DFT results

PET-MAD-S 1.6 (machine-learned potential) run on GaMgZn₂Sr [I4mm, No. 107] finished: frequency of the lowest Γ-point optical mode (negative values denote imaginary frequencies) = 21.21 cm^-1
MACE-MPA-0+D3(BJ) (machine-learned potential) run on VF₅ [Cc, No. 9], at 1 GPa (remark: doubtful: it relaxed to a cell whose proportions differ from the given one's by over 8%) finished: frequency of the lowest Γ-point optical mode (negative values denote imaginary frequencies) = -38.75 cm^-1
GGA-PBEsol run on Cs2MgH4 [I4/mmm], +1.2% biaxial strain in the (100) plane finished: frequency of the lowest Γ-point optical mode (negative values denote imaginary frequencies) = 61.30 cm^-1, mean electronic dielectric constant ε∞ = 3.806, zero-frequency electronic refractive index (directional average) = 1.951
r2SCAN meta-GGA run on zinc-blende CuO, +1.2% [110] uniaxial strain finished: frequency of the lowest Γ-point optical mode (negative values denote imaginary frequencies) = 316.4 cm^-1
r2SCAN meta-GGA run on HfSi₂GeSe₈ [Cmm2, No. 35] finished: frequency of the lowest Γ-point optical mode (negative values denote imaginary frequencies) = -109.9 cm^-1
GGA-PBEsol run on Zn₃CdSe₂Te₂ [Pm, No. 6] finished: frequency of the lowest Γ-point optical mode (negative values denote imaginary frequencies) = 38.18 cm^-1
r2SCAN meta-GGA run on Bi₂Al₅As₂Sb [R3m, No. 160] finished: frequency of the lowest Γ-point optical mode (negative values denote imaginary frequencies) = 30.87 cm^-1
r2SCAN meta-GGA run on Zn₂CdMgTe₄ [P-42m, No. 111] finished: frequency of the lowest Γ-point optical mode (negative values denote imaginary frequencies) = 45.06 cm^-1, mean electronic dielectric constant ε∞ = 6.944
HSE06 hybrid DFT run on Zn₃Al [R-3m, No. 166], (0001) plane strained biaxially by -1.5% (remark: doubtful: it relaxed to a cell whose proportions differ from the given one's by over 8%) finished: frequency of the lowest Γ-point optical mode (negative values denote imaginary frequencies) = 96.69 cm^-1
r2SCAN meta-GGA run on W2Ni4Al3Ge3 [I4/mmm] finished: frequency of the lowest Γ-point optical mode (negative values denote imaginary frequencies) = -41.59 cm^-1
PET-OMAD-S (machine-learned potential) run on ZnSc₃C [Pm-3m, No. 221] finished: frequency of the lowest Γ-point optical mode (negative values denote imaginary frequencies) = 115.9 cm^-1
vdW-DF3-opt1 run on Cu₃MgB [Pm-3m, No. 221] finished: frequency of the lowest Γ-point optical mode (negative values denote imaginary frequencies) = -34.19 cm^-1